Simulation summary

We ran DFT-r2SCAN on BaSr₂Sn₃O₉ in P4/mmm and found that its volume of the conventional unit cell is 205.2 Å³ and its number of atoms in the cell is 15.

When Sc17OsMo3O36 in P1 is calculated with DFT-r2SCAN, the volume of the conventional unit cell is 643.0 Å³ and the number of atoms in the cell is 57.

We ran DFT-r2SCAN on YSc₃InN₅ in Imm2 and found that its cell volume (Z = 2) is 247.4 Å³.

We ran MS-PBEl on CdPtPd₂ in P4/mmm and found that its unit cell volume is 63.05 Å³ and its number of atoms in the cell is 4.